Electrons as charge carriers in Cs2TiF6 (Fm-3m) was studied in HSE06+SOC (remark: The electrons are so heavy that they may hop rather than move in bands, which the calculation assumes), where its Seebeck coefficient at 900 K and a carrier concentration of 1e+18 cm⁻³ equals -880 uV/K, its Seebeck coefficient at 900 K and a carrier concentration of 1e+19 cm⁻³ equals -682 uV/K, its Seebeck coefficient at 900 K and a carrier concentration of 1e+20 cm⁻³ equals -483 uV/K and its Seebeck coefficient at 900 K and a carrier concentration of 1e+21 cm⁻³ equals -282 uV/K.